{"formula": "PuAgF5", "sg": "C2/c", "xc": "r2SCAN", "total spin moment per formula unit [μB]": 4.00}